## indium oxide (110) (bixbyite type) with a rhodium(111) overlayer
r2SCAN+rVV10 results
separation between the metal and substrate slabs: 1.78 Å